Eliashberg theory (on r2SCAN's linear response, with PBEsol's spin-orbit correction) predicts that NbTaN in P4/nmm, tetragonal has a coherence length without defects in r2SCAN, with any correction for spin-orbit coupling of 176 nm, a product of λ and the phonons' mean square energy in r2SCAN, with any correction for spin-orbit coupling of 429 meV² and a logarithmic mean energy of the phonons that couple of 19.6 meV.